First-principles data

formula, space group, system, theory, result
La2GeS, I41/amd, (105) surface, r2SCAN, surface energy 0.9 J/m²
CaAl₂As₂, P6₃/mmc, -, r2SCAN, volume 23 Å³ per atom